Computed values

formula, symmetry, system, method, "E_f(q = 0, EF = E_VBM) [eV]", "E_f(q = -1, EF = E_VBM) [eV]"
strontium zinc oxide (SrZnO₂), Pnma, "substitutional Cl impurity at the O site (Cl_{O}), growth environment most conducive to this defect, lattice site 4c (0.26, 0.25, 0.46)", r2SCAN with HSE06 band edges, 2.70, 7.14